Calculations on TaC on ten monolayers of aluminum nitride on GaN strained by +0%, with indium in plane 4 of the channel with LDA (remark: planes in order from the GaN) yield a sheet density of 17.7 10¹²/cm², a mean barrier height of 2.18 eV, a least buckling of a nitride plane of 0.55 Å, a depth of the electron gas of 7.53 Å and a subband splitting of 1.01 eV.
Calculations on Zr on nitride planes Al·Al·Al·Al·Al·Ga·Ga·Ga·Ga·Ga on GaN at +0.5% strain, In in channel plane 4 with GGA-PBEsol (remark: planes in order from the GaN) yield a sheet density of 13.4 10¹²/cm², a mean barrier height of 1.24 eV, a least buckling of a nitride plane of 0.56 Å, a depth of the electron gas of 7.66 Å and a subband splitting of 0.952 eV.